DFT results

r2SCAN+rVV10 run on C32H22CuN8O4S4 in P1 finished: mean net atomic charge of Cu from Bader analysis = 0.69 e, mean net atomic charge of C from Bader analysis = 0.20 e, mean net atomic charge of O from Bader analysis = -0.50 e, mean net atomic charge of N from Bader analysis = -0.89 e, mean net atomic charge of H from Bader analysis = 0.12 e, mean net atomic charge of S from Bader analysis = -0.15 e
r2SCAN run on Ti3N2 in P-3m1 finished: mean net atomic charge of Ti from Bader analysis = 1.26 e, mean net atomic charge of N from Bader analysis = -1.89 e
r2SCAN run on MgZrRhPd in F-43m finished: mean net atomic charge of Mg from Bader analysis = 1.57 e, mean net atomic charge of Zr from Bader analysis = 1.67 e, mean net atomic charge of Rh from Bader analysis = -1.76 e, mean net atomic charge of Pd from Bader analysis = -1.48 e
r2SCAN run on Sr2GaSi in P21/m finished: mean net atomic charge of Sr from Bader analysis = 1.31 e, mean net atomic charge of Ga from Bader analysis = -1.09 e, mean net atomic charge of Si from Bader analysis = -1.53 e
r2SCAN run on CuSeS in P2/m finished: mean net atomic charge of Cu from Bader analysis = 0.60 e, mean net atomic charge of Se from Bader analysis = -0.23 e, mean net atomic charge of S from Bader analysis = -0.36 e
r2SCAN run on Pd3AuB in Amm2 finished: mean net atomic charge of Pd from Bader analysis = -0.08 e, mean net atomic charge of Au from Bader analysis = -0.16 e, mean net atomic charge of B from Bader analysis = 0.40 e
r2SCAN run on YTi2Ga2 in I4/mmm finished: mean net atomic charge of Y from Bader analysis = 1.65 e, mean net atomic charge of Ti from Bader analysis = 0.82 e, mean net atomic charge of Ga from Bader analysis = -1.64 e
r2SCAN+rVV10 run on C6H6IKO4S in P21/c finished: mean net atomic charge of K from Bader analysis = 0.89 e, mean net atomic charge of H from Bader analysis = 0.26 e, mean net atomic charge of C from Bader analysis = -0.09 e, mean net atomic charge of O from Bader analysis = -1.37 e, mean net atomic charge of S from Bader analysis = 3.44 e, mean net atomic charge of I from Bader analysis = 0.13 e